Sn₄CuPtIr₂Ta₃Ca (R3m, no. 160), temperature: 300; Boltzmann equation in PET-MAD, on a structure that the potential relaxed and DFT didn't; share of the lattice thermal conductivity that is tunnelling between modes at 300 K by the Boltzmann equation in a learned potential 1.79 %; share of the heat-carrying phonons' scattering that is by four-phonon collisions at 300 K by the Boltzmann equation in a learned potential 4.5 %; free path beyond which half of the heat is carried at 300 K by the Boltzmann equation in a learned potential 33.8 nm; lattice thermal conductivity along a at 300 K by the Boltzmann equation in a learned potential 6.34 W/(m K); lattice thermal conductivity along b at 300 K by the Boltzmann equation in a learned potential 6.34 W/(m K); lattice thermal conductivity along c at 300 K by the Boltzmann equation in a learned potential 2.44 W/(m K)
PoI2Br6 (C2/c); r2SCAN+rVV10; energy above hull 33 meV/atom; cohesive energy 1.87 eV/atom; density 4.55 g/cm³; formation energy with spin-orbit coupling -0.242 eV/atom
tetragonal perovskite RuSrO₃ (I4/mcm, no. 140), +0.5% biaxial strain in the (110) plane; r2SCAN; lowest optical phonon at the zone centre (negative if imaginary) -82.81 cm⁻¹
EuLaZn3In (P3m1); PBEsol; lowest optical phonon at the zone centre (negative if imaginary) 38.71 cm⁻¹
InZnRh₂Sr₂ (Ibam, no. 72); r2SCAN; resistivity times mean free path along worst axis 55.6 ×10⁻¹⁶ Ω m²
Cr₄HgCuS₈ (F-43m, no. 216); r2SCAN; interband ε2 (0.5 eV) 14; interband ε2 (0.75 eV) 2.8; interband ε2 (1 eV) 2.1; interband ε2 (1.25 eV) 2.9; interband ε2 (1.5 eV) 3.6; interband ε2 (2 eV) 6.6
Bi₄P₆Se₁₈ (P-1, no. 2), (001) facet, top layer Se, then Se and 3 Se, from the bulk band edges; HSE06; surface electron affinity 4.1 eV
Sc2SnTe (I-42d); PBEsol (remark: doubtful: the gap is so narrow that the bands may be inverted); mean electron effective mass 1.15 electron masses
InNbO₄(110) with a MgS(100) overlayer; r2SCAN+rVV10; work of separation 0.861 J/m²; shortest distance across 1.92 Å; interface dipole -0.132 eV
Pd₆Ba₂BSb (R-3m, no. 166); r2SCAN; formation energy -0.6 eV per atom
TaFeSe₃ (P2₁/m, no. 11); r2SCAN+rVV10; plasma frequency 0.61 eV; rms Fermi velocity 1.93 ×10⁵ m/s; resistivity times mean free path 291 ×10⁻¹⁶ Ω m²; lowest plasma frequency 0.26 eV; highest plasma frequency 0.86 eV; resistivity times mean free path along best axis 162 ×10⁻¹⁶ Ω m²
HgK₂Po₂ (Ibam, no. 72); r2SCAN+rVV10; calculated least direct gap 1.06 eV; calculated band gap with spin-orbit coupling 0.39 eV
BiSiSe₃ (R-3, no. 148), p-type carriers; r2SCAN + spin-orbit coupling (remark: The undoped crystal's own electrons and holes change the coefficient by 10 μV/K or more up to 10¹⁸ per cm³ at 600 K and up to 10¹⁹ at 900 K, and the second set's often at heavier doping and lower temperature too. Those values hang on the gap, and on giving electrons and holes the same relaxation time. r2SCAN usually makes a gap too narrow. HSE06 gives these bands a gap of 0.72 eV); Seebeck coefficient at 300 K (doping 1e+18 per cm³) 403 μV/K; Seebeck coefficient at 300 K (doping 1e+19 per cm³) 216 μV/K; Seebeck coefficient at 300 K (doping 1e+20 per cm³) 83 μV/K; Seebeck coefficient at 300 K (doping 1e+21 per cm³) 29 μV/K
NiVB₂ (Pnma, no. 62); r2SCAN; unscreened plasma energy of free electrons 2.79 eV; least unscreened plasma energy over polarisations 1.81 eV; lowest plasmon 23.16 eV; sunlight absorbed by an opaque piece 42 %; daylight through a 10 nm film 25 %; width of hyperbolic range 0.00 eV
Pt₆Rh₂Ru (C2/m, no. 12); r2SCAN; volume 15 Å³ per atom
V₂TiO₇ (Pa-3, no. 205); r2SCAN; electron Frohlich coupling 2.26; electron polaron binding 196 meV; mean longitudinal polar phonon 84 meV